Computed values

We ran r²SCAN on Sc2RhAg (space group Fm-3m) and found that its permittivity at 633 nm (ε1) is -2.2 and its permittivity at 633 nm (ε2) is 9.6.
We ran r2SCAN+rVV10 with HSE06 band edges on interstitial magnesium (Mg_{i}) in trigonal Mg3Bi2 (under the most favorable growth conditions for the defect) (remark: further charges may be stable) and found that its formation energy with Fermi level in mid gap is 0.64 eV.